Computed values

With r2SCAN meta-GGA, we obtain for Ga₂MnS₄ (P4̄2m, no. 111) an effective mass of electrons in the (001) plane of 0.30 m₀ and an effective electron mass in the c direction of 0.40 m₀.

With HSE06 hybrid DFT, we obtain for CoRh2Se4 (C2/m) a magnetic moment per atom of 0.15 μ_B/atom.

Calculations on Pd₂SrGe (Pnma, no. 62) with r2SCAN meta-GGA yield a colour parameter L* of 75, a color coordinate a* of -3, a CIE 1976 b* coordinate of 2 and a C* value in CIELAB color space of 4.

With r2SCAN meta-GGA, we obtain for Ba4AlSn3 (Pmm2) a K0 of 29 GPa.

Calculations on PtCaGeO₆ (P3̄1c, no. 163) (temp. 600 K) with r2SCAN meta-GGA yield a phonon frequency at 50% of cumulative κ_lat (grain size 100 nm) of 89 1/cm and a phonon frequency at 90% of cumulative κ_lat (grain size 100 nm) of 154 1/cm.

Calculations on IrKS₂ (R3̄m, no. 166) with r2SCAN meta-GGA yield a formation enthalpy of -0.56 eV per atom.

Calculations on Na₂GeAs₂ (Ibam, no. 72) with r2SCAN+rVV10 shifted to the HSE06 gap yield a na(589 nm) of 3.14, a nb(589 nm) of 3.61 and a refractive index n in the crystallographic c direction at λ = 589 nm of 3.66.

Calculations on InPdCa (P6̄2m, no. 189) with r2SCAN meta-GGA yield a K0 of 69 GPa.